First-principles data

perovskite KZnF3 in Pm-3m | r2SCAN | unit cell volume (5 atoms) 66.25 Å³
Nb₈CuNi₃Al₁₂ in R-3m | PBEsol | unit cell volume (hexagonal axes, Z = 3) 1058 Å³
Sr₂BiTaO₆ in Amm2 | SevenNet-0 (machine-learned potential) | unit cell volume (20 atoms) 349.1 Å³
ordered Mg₂Zr₀.₅Ti₀.₅O₄ in P-1 | MACE-MPA-0 (machine-learned potential) | unit cell volume 178.9 Å³ | number of atoms in the cell 14
B₅NPAs₃ in Imm2 | GFN1-xTB (tight binding) | unit cell volume (20 atoms) 228.7 Å³ | volume per atom 11.44 Å³
YSi2 in C2/m | HSE06 | unit cell volume (12 atoms) 260.1 Å³
LaHg₂ in P6/mmm | r2SCAN | unit cell volume (3 atoms) 80.07 Å³
LuVNO in P4/mmm | PBEsol | unit cell volume (Z = 1) 45.12 Å³ | volume per atom 11.28 Å³
C₁₄H₁₂N₂O₆ in P2₁/c | r2SCAN+rVV10 | unit cell volume 634.4 Å³ | number of formula units Z 2 | volume per atom 9.330 Å³
Tl2H2I3Br in Fmm2 | SCAN+rVV10 | unit cell volume 1002 Å³ | number of atoms in the cell 32
Sr₂H₄SeS₃ in Cm | PET-OMat-S+D3(BJ) (machine-learned potential) | unit cell volume (20 atoms) 434.5 Å³
Ca2NiO3F in P4/nmm | r2SCAN | unit cell volume 165.7 Å³ | number of atoms in the cell 14 | volume per atom 11.83 Å³
HfZrSnO6 in Pna21 | r2SCAN+rVV10 | unit cell volume 436.0 Å³ | number of atoms in the cell 36
OsSbS in P21/c | PBEsol | unit cell volume (Z = 4) 220.3 Å³
SrB6 in Pm-3m | PBE0 | unit cell volume 73.15 Å³ | number of formula units Z 1 | volume per atom 10.45 Å³
RbCrV₂O₇ in P2/c | r2SCAN+U | unit cell volume (Z = 2) 275.9 Å³